compound, symmetry, theory, result
TaON, P4/nmm, r²SCAN, volume of the conventional unit cell (6 atoms) 70.14 Å³; volume per atom 11.69 Å³
NbTi4N5, "R-3m, rhombohedral", PET-OMat-S (machine-learned potential), unit-cell volume (hexagonal axes) 296.8 Å³; number of formula units Z 3
BaLi2SiS4, "I-42m, tetragonal", r2SCAN+rVV10, unit cell volume 346.9 Å³; number of formula units Z 2
nickelphosphide (Ni3P), -, rVV10, volume of the conventional unit cell 358.1 Å³; number of atoms in the cell 32